DFT results

Nb3Cr8Al (P3m1) by r2SCAN meta-GGA => electronic density of states at the Fermi level N(EF) 0.56 per eV per atom
Cs4AuCuAs2 (C2/m), at p = 6 GPa by GGA-PBEsol => min. optical phonon freq. at Γ (imag. as negative) 57.59 cm⁻¹
C12H16Cu3N16O2 (C2/m) by r2SCAN+rVV10 => elastic modulus c11 67.8 GPa, elastic modulus c12 25.0 GPa, elastic modulus c13 18.6 GPa, elastic modulus c22 80.0 GPa, elastic modulus c23 50.1 GPa, elastic modulus c33 41.0 GPa
Ba2Nb2O7 (Cmc21) by r2SCAN meta-GGA => theoretical minimum direct band gap 3.60 eV
Na6PuO6 (R-3) by r2SCAN meta-GGA => saturation magnetic polarisation Js 0.13 T
VSi2O6 (001) surface (C2/c), slab thickness = 5.0 Å by r2SCAN meta-GGA => E_vac − E_CBM 5.04 eV
Cd2SeS (R3m), (01-15) surface by r2SCAN meta-GGA (remark: may be polar) => surface energy per unit area 0.57 J m⁻²
MgCdSi2As4 (I-4), Cd_{Mg}, defect formation energy minimized over growth conditions by r2SCAN with HSE06 band edges => formation energy with the Fermi level at midgap 0.03 eV